Computed values

1. spinel-type dilithium molybdate: PET-OMAD-S (machine-learned potential) cell volume V 591.2 Å³, number of atoms in the cell 56
2. layered perovskite MgK2F4: DFT (PBEsol) unit cell volume (14 atoms) 205.9 Å³
3. InTi2O (space group P63/mmc): r²SCAN+rVV10 unit cell volume 112.8 Å³, number of atoms in the cell 8
4. Be2SnGeP4 (space group I-4): hybrid DFT (HSE06) cell volume V 296.5 Å³, number of formula units Z 2
5. Zr6CuP2 (space group P-62m): DFT (PBEsol) unit cell volume (9 atoms) 164.7 Å³
6. V2AlGaO8 (space group Cm): DFT (PBE) cell volume 274.8 Å³, number of formula units Z 2, volume per atom 11.45 Å³
7. Al2MoO6 (space group P42/mnm): DFT (r2SCAN) unit cell volume (Z = 2) 172.6 Å³
8. CdSrSe2 (space group R3m): r²SCAN+rVV10 volume of the conventional unit cell (hexagonal axes) 410.8 Å³, number of formula units Z 3
9. lithium gallium sulfide (space group P-4m2): vdW-DF3-opt2 conventional cell volume (4 atoms) 78.64 Å³
10. calcium (space group I4/mmm): DFT (r2SCAN) unit cell volume (2 atoms) 86.52 Å³
11. Zn6AuCu2Nb3 (space group Cmmm): MACE-MPA-0 (machine-learned potential) cell volume V 362.2 Å³, number of atoms in the cell 24
12. sodium bismuth sulfide (space group R-3m): DFT (PBEsol) unit cell volume (hexagonal axes) 281.2 Å³, number of atoms in the cell 12
13. Al4Sb3Bi (space group Cm): DFT (PBEsol) unit cell volume 958.0 Å³, number of atoms in the cell 32
14. Au2CO3 (space group P21/m): rev-vdW-DF2 conventional cell volume (Z = 2) 162.1 Å³
15. PtCaP (space group I41md): optB88-vdW unit cell volume (12 atoms) 237.1 Å³
16. Rh4MnNb5 (space group P4/mmm): DFT (PBEsol) unit cell volume (10 atoms) 151.0 Å³
17. anticotunnite lithium sulphide: BEEF-vdW cell volume (Z = 4) 172.5 Å³
18. LaAgSe2 (space group R-3m): DFT (PBEsol) cell volume (hexagonal axes) 295.2 Å³, number of formula units Z 3
19. SnGeSi2O8 (space group P1): DFT (r2SCAN) cell volume V 196.9 Å³, number of formula units Z 1, volume per atom 16.41 Å³
20. Ta2MgCaO6 (space group R3): DFT (r2SCAN) unit cell volume (hexagonal axes, Z = 3) 354.9 Å³
21. Y2CS (space group R-3m): DFT (r2SCAN) unit cell volume (hexagonal axes, Z = 3) 228.6 Å³, volume per atom 19.05 Å³
22. RhRu2 (space group C2/c): revPBE unit cell volume (12 atoms) 168.5 Å³, volume per atom 14.04 Å³
23. GaCu2Ca8 (space group Cm): DFT (r2SCAN) cell volume V 690.8 Å³, number of formula units Z 2, volume per atom 31.40 Å³
24. Ru12Al2In (space group I4/m): PET-OMat-S (machine-learned potential) unit cell volume 429.4 Å³, number of formula units Z 2
25. YAg2Ga2 (space group I4/mmm): DFT (r2SCAN) unit cell volume (10 atoms) 195.5 Å³
26. Ti2MgSrN4 (space group P4mm): DFT (PBEsol) volume of the conventional unit cell 106.2 Å³, number of atoms in the cell 8
27. InCs2SbCl6 (space group R-3): DFT (r2SCAN) unit cell volume (hexagonal axes) 1048 Å³, number of formula units Z 3
28. Fe3BiO6 (space group P212121): r²SCAN+U+rVV10 unit cell volume (80 atoms) 908.0 Å³
29. C2H5Cl (space group P21/c): rVV10 unit cell volume (Z = 4) 321.3 Å³
30. NbIn2SbO8 (space group Cm): DFT (r2SCAN) volume of the conventional unit cell 341.1 Å³, number of formula units Z 2
31. MoWTa (space group Fmm2): DFT (PBEsol) unit cell volume (Z = 4) 193.5 Å³
32. Al2B (space group P-1): DFT (r2SCAN) volume of the conventional unit cell 936.0 Å³, number of formula units Z 24, volume per atom 13.00 Å³